1. tetragonal Zn4MnTe5 (space group I-4): r2SCAN+SOC anisotropy constant K 0.013 MJ/m³, magnetic anisotropy energy (MAE) 0.024 meV per magnetic atom